* In10SnS14 [Pm]: r2SCAN effective hole mass parallel to b 1.3 m_e, hole eff. mass (4° from bc-plane normal) 2.8 m_e, mh* (4° from c) 5.1 m_e
* rhombohedral I₆Na₂Te [R3̄]: r²SCAN+rVV10 hole eff. mass (ab plane) 2.9 m_e, hole mass parallel to the c-axis 1.5 m_e
* tetragonal Cl₃K₇O₂ [I4/mmm]: r²SCAN+rVV10 hole eff. mass (ab plane) 1.2 m_e
* trigonal Cs₃ErO₈P₂ [P3̄m1]: r2SCAN hole eff. mass (ab plane) 7.3 m_e, hole mass parallel to the c-axis 3.8 m_e